When MgTi5O10 (P21/m) is calculated with r²SCAN, the calculated whole band gap of the insulating spin is 4.05 eV.

We ran r²SCAN+rVV10 on R-3m CdCl2(0001) on a Cmcm MgTi2O5(001) substrate and found that its work of separation is 0.25 J/m², its shortest distance across is 2.89 Å and its interface dipole is -0.26 eV.

We ran r²SCAN shifted to the HSE06 gap on Ba3Co(CN)3 (P63/m) and found that its refractive index at long wavelengths is 2.61, its electronic permittivity is 6.83, its refractive index at 589 nm is 3.75, its birefringence at long wavelengths is 0.473, its birefringence at 589 nm is 1.364 and its onset of direct absorption at 1 per μm is 1.87 eV.

We ran HISS on SnSTe (F-43m) and found that its volume is 28.7 Å³/atom.

We ran r²SCAN on LaMg4Cu2 (P42/mnm) and found that its reflectance (450 nm) is 64 %, its reflectance (550 nm) is 75 %, its reflectance (633 nm) is 71 % and its reflectance (650 nm) is 70 %.

We ran r²SCAN on MgZn2(AsO4)2 (P2_1/c) and found that its rms displacement at 298 K (Mg, a) is 0.083 Å, its rms displacement at 298 K (Mg, b) is 0.083 Å, its rms displacement at 298 K (Mg, c) is 0.092 Å, its rms displacement at 298 K (Zn, a) is 0.091 Å, its rms displacement at 298 K (Zn, b) is 0.088 Å and its rms displacement at 298 K (Zn, c) is 0.093 Å.

We ran SevenNet-l3i5 (machine-learned potential) on CdHg5Te6 (P31m) and found that its transverse speed of sound in a polycrystal is 1.274 km/s and its elastic Debye temperature is 128.0 K.

We ran r²SCAN+U on Mn2P2O7 (dimanganese diphosphate) (P2_1/c) and found that its calculated least direct gap is 4.06 eV.

When KBi2SbO6 (R3) is calculated with r²SCAN, the r2SCAN gap without the coupling is 3.13 eV.

We ran HSE06 on Mn3B7O13Cl (F-43c) and found that its calculated least direct gap is 5.43 eV.

When LaRh3PtB (P6/mmm) is calculated with r²SCAN, the electrons per atom (filled shells, La 5d) is 2.0, the band centre from the Fermi level (filled shells, La 5d) is -2.85 eV, the electrons per atom (filled shells, La 4f) is 0.2, the band centre from the Fermi level (filled shells, La 4f) is -1.89 eV, the electrons per atom (filled shells, Rh 4d) is 8.2 and the band centre from the Fermi level (filled shells, Rh 4d) is -2.61 eV.

We ran r²SCAN on FeNi14Pd (Amm2) and found that its mean Bader charge (Fe) is 0.56 e, its mean Bader charge (Ni) is -0.01 e and its mean Bader charge (Pd) is -0.48 e.

We ran HSE06 on WTa2VC3 (R3m) and found that its calculated band gap is 0.00 eV.

We ran r²SCAN on DyRh3Si2 (P6/mmm) and found that its plasma frequency is 4.96 eV, its rms Fermi velocity is 7.96 ×10⁵ m/s, its resistivity times mean free path is 17.2 ×10⁻¹⁶ Ω m², its lowest plasma frequency is 2.82 eV, its highest plasma frequency is 7.60 eV and its resistivity times mean free path along best axis is 8.03 ×10⁻¹⁶ Ω m².

In experiments on TaS2 (phase not stated), the formation enthalpy is -354 kJ/mol (298.15 K). We ran optB86b-vdW on TaS2 (tantalum disulphide) (P6_3mc) and found that its formation energy is -1.13 eV/atom.

When TaNb2W (P4/mmm) is calculated with r²SCAN, the reflectance (450 nm) is 53 %, the reflectance (550 nm) is 54 %, the reflectance (633 nm) is 55 % and the reflectance (650 nm) is 55 %.